We ran HSE06 on BaSr2CaSe4 in P2/m (-2% uniaxial strain along [100]) and found that its longest Sr–neighbour distance in the first coordination sphere is 3.195 Å and its ⟨ε⊥⟩ is 0.546 %.